At the r²SCAN+rVV10 level, HgHS [P21/c] shows a magnetic moment per formula unit of 0.00 μB.
At the PBEsol level, cubic pyrochlore Cd2Re2O7 (remark: other calculations of this phase find no net moment) shows a magnetic moment of 0.85 μB per formula unit.
According to r2SCAN, orthorhombic CaSn2Cl6 [Amm2] has a total spin moment per formula unit of 0.00 μB.
At the HSEsol level, monoclinic Hg16Be16OTe31 [C2] shows a net magnetic moment per f.u. of 0.00 μ_B.